[HSE06] indium(I) sulfide (In2S) (P-3m1): magnetization M = 0.00 μB per atom
[r2SCAN+U] Bi2NiRuO6 (P21/c): magnetization M = 0.00 μB per atom